Computed values

[r2SCAN+U] Li3MnAsO6 (#5): cell volume V (22 atoms) = 200.0 Å³